- VW3Mo2 [Cmmm]: DFT (r2SCAN) CIE L* 80, redness (a*) 1, CIE 1976 b* coordinate 1, CIELAB chroma C* 2
- Mg$_{2}$Au$_{3}$Sn [P4/mmm, tetragonal]: DFT (r2SCAN) CIE L* 91, redness (a*) 2, CIE 1976 b* coordinate 1, CIELAB chroma C* 2
- Mg$_{2}$Ag$_{8}$Ga [C2/m, monoclinic]: DFT (r2SCAN) CIE L* 90, redness (a*) 4, CIE 1976 b* coordinate 6, CIELAB chroma C* 7
- Ca$_{2}$Mg$_{3}$Cu$_{4}$ [C2/m, monoclinic]: DFT (r2SCAN) CIE L* 90, redness (a*) -1, CIE 1976 b* coordinate 10, CIELAB chroma C* 10
- Hg·NH3 [Aem2]: r²SCAN+rVV10 CIE L* 68, redness (a*) 1, CIE 1976 b* coordinate -13, CIELAB chroma C* 13
- ordered IrGa$_{0.75}$Al$_{0.25}$ [P4/mmm, tetragonal]: DFT (r2SCAN) CIE L* 73, redness (a*) 2, CIE 1976 b* coordinate 3, CIELAB chroma C* 4
- Ba$_{2}$NiC$_{2}$ [P$\bar{3}$m1, trigonal]: DFT (r2SCAN) CIE L* 66, redness (a*) -2, CIE 1976 b* coordinate -2, CIELAB chroma C* 3
- YTiGa [P4/nmm, tetragonal]: DFT (r2SCAN) CIE L* 77, redness (a*) 2, CIE 1976 b* coordinate 5, CIELAB chroma C* 5
- Ba$_{2}$SrCaPd [P4/mmm, tetragonal]: DFT (r2SCAN) CIE L* 79, redness (a*) 1, CIE 1976 b* coordinate 21, CIELAB chroma C* 21
- Ba2PdTaO6 [Fm-3m]: DFT (r2SCAN) CIE L* 46, redness (a*) -6, CIE 1976 b* coordinate -4, CIELAB chroma C* 7
- SrSc$_{4}$Pd$_{5}$ [P4/mmm, tetragonal]: DFT (r2SCAN) CIE L* 73, redness (a*) 4, CIE 1976 b* coordinate 17, CIELAB chroma C* 17
- SrCa$_{2}$Pd$_{2}$ [C2/c, monoclinic]: DFT (r2SCAN) CIE L* 77, redness (a*) 3, CIE 1976 b* coordinate 13, CIELAB chroma C* 13
- Y$_{3}$Mg$_{3}$PdGe$_{2}$ [P$\bar{6}$2m, hexagonal]: DFT (r2SCAN) CIE L* 75, redness (a*) 2, CIE 1976 b* coordinate -4, CIELAB chroma C* 4
- ThGeN [P2$_{1}$/m, monoclinic]: DFT (r2SCAN) CIE L* 67, redness (a*) -5, CIE 1976 b* coordinate -3, CIELAB chroma C* 6
- Ni$_{3}$Pt [Imm2, orthorhombic]: DFT (r2SCAN) CIE L* 86, redness (a*) 0.00, CIE 1976 b* coordinate 3, CIELAB chroma C* 3
- ZrPt$_{2}$In$_{7}$ [I4/mmm, tetragonal]: DFT (r2SCAN) CIE L* 81, redness (a*) -3, CIE 1976 b* coordinate 2, CIELAB chroma C* 4
- MgRuBi [P4/nmm]: DFT (r2SCAN) CIE L* 68, redness (a*) 1, CIE 1976 b* coordinate 1, CIELAB chroma C* 2
- NiPdSe [Pnma, orthorhombic]: DFT (r2SCAN) CIE L* 78, redness (a*) 1, CIE 1976 b* coordinate 7, CIELAB chroma C* 7
- NiRuCuSi [F$\bar{4}$3m, cubic]: DFT (r2SCAN) CIE L* 76, redness (a*) 3, CIE 1976 b* coordinate 5, CIELAB chroma C* 6
- Mg$_{2}$Ag$_{5}$Ga$_{5}$ [C2/m, monoclinic]: DFT (r2SCAN) CIE L* 90, redness (a*) 0.00, CIE 1976 b* coordinate 1, CIELAB chroma C* 1
- Ba$_{2}$GaSbAs [P2$_{1}$/m, monoclinic]: r²SCAN+rVV10 CIE L* 62, redness (a*) 1, CIE 1976 b* coordinate -7, CIELAB chroma C* 7
- SmCuPb [P63/mmc]: DFT (r2SCAN) CIE L* 73, redness (a*) 3, CIE 1976 b* coordinate 8, CIELAB chroma C* 9
- InGa4Bi [F-43m]: DFT (r2SCAN) CIE L* 96, redness (a*) 0.00, CIE 1976 b* coordinate 0.00, CIELAB chroma C* 0.00
- Pd$_{4}$Ag$_{3}$Zn [I4/mmm, tetragonal]: DFT (r2SCAN) CIE L* 82, redness (a*) -1, CIE 1976 b* coordinate 5, CIELAB chroma C* 5
- CaC18 [P-62m]: r²SCAN+rVV10 CIE L* 55, redness (a*) 14, CIE 1976 b* coordinate 19, CIELAB chroma C* 23
- Ni$_{5}$RuAl$_{6}$ [Cmmm, orthorhombic]: DFT (r2SCAN) CIE L* 72, redness (a*) -2, CIE 1976 b* coordinate 4, CIELAB chroma C* 4
- Sr$_{3}$Pd$_{6}$Ga$_{2}$ [Im$\bar{3}$m, cubic]: DFT (r2SCAN) CIE L* 75, redness (a*) 6, CIE 1976 b* coordinate 7, CIELAB chroma C* 9
- MgGe$_{2}$ [R$\bar{3}$m, rhombohedral]: DFT (r2SCAN) CIE L* 74, redness (a*) -2, CIE 1976 b* coordinate -5, CIELAB chroma C* 5
- Co2Pd [P-3m1]: DFT (r2SCAN) CIE L* 87, redness (a*) 2, CIE 1976 b* coordinate 3, CIELAB chroma C* 3
- BaIn$_{2}$Ga$_{4}$ [Immm, orthorhombic]: DFT (r2SCAN) CIE L* 85, redness (a*) -1, CIE 1976 b* coordinate 1, CIELAB chroma C* 1
- MgCoAl3 [Pnma]: DFT (r2SCAN) CIE L* 81, redness (a*) 2, CIE 1976 b* coordinate -2, CIELAB chroma C* 2
- LaRh$_{2}$SnGe [P4/nmm, tetragonal]: DFT (r2SCAN) CIE L* 75, redness (a*) 4, CIE 1976 b* coordinate 5, CIELAB chroma C* 6